{"compound": "C14 HfAl2", "method": "HSE", "volume per atom [Å^3/atom]": 17.1}
{"compound": "SbPO4", "space_group": "Cmcm", "method": "SevenNet-l3i5 (machine-learned potential)", "lowest zone-center optical phonon frequency (negative if imaginary) [1/cm]": 24.59}